First-principles data

According to PET-OMAD-S (machine-learned potential), SnGe in R-3m has a unit-cell volume (hexagonal axes) of 345.2 Å³ and a number of atoms in the cell of 12.
At the DFT-r2SCAN level, NbSi in Pnma shows a unit cell volume of 122.9 Å³ and a number of atoms in the cell of 8.